Calculated properties

Formula  Space group  Case  Functional  Remark  Result
triclinic ordered Ga₁.₇₅Al₀.₂₅O₃  P-1, triclinic  native O interstitial (Oᵢ)  r²SCAN with HSE06 band edges  further charges may be stable  number of singly occupied orbitals in the +2 charge state 2; number of singly occupied orbitals in the +1 charge state 1; number of singly occupied orbitals in the 0 charge state 0.00; number of singly occupied orbitals in the -2 charge state 0.00
monoclinic Ba1 O9 Te1 W2  P2₁, monoclinic  W antisite on the Te site (W_Te)  r²SCAN with HSE06 band edges  -  number of singly occupied orbitals in the +2 charge state 0.00; number of singly occupied orbitals in the +1 charge state 1; number of singly occupied orbitals in the 0 charge state 2; number of singly occupied orbitals in the -1 charge state 1
monoclinic As2 O9 Zn4  P2₁/c, monoclinic  Mo substitutional on As (Mo_As), 4e (0.34, 0.5, 0.73)  r²SCAN with HSE06 band edges  further charges may be stable  number of singly occupied orbitals in the +1 charge state 0.00; number of singly occupied orbitals in the 0 charge state 1
monoclinic Bi1 I1 Te1  P2₁/m, monoclinic  native Te interstitial (Teᵢ)  r²SCAN+rVV10 with HSE06 band edges  further charges may be stable  number of singly occupied orbitals in the +4 charge state 0.00; number of singly occupied orbitals in the +3 charge state 1; number of singly occupied orbitals in the +2 charge state 0.00; number of singly occupied orbitals in the +1 charge state 1; number of singly occupied orbitals in the 0 charge state 0.00; number of singly occupied orbitals in the -2 charge state 0.00